SevenNet-0 (machine-learned potential) run on cubic ThLa (space group #221) finished: unit cell volume = 67.23 Å³, number of formula units Z = 1, volume per atom = 33.62 Å³
r²SCAN+rVV10 run on Y2N (space group R-3m) finished: volume of the conventional unit cell (hexagonal axes) = 188.6 Å³, number of formula units Z = 3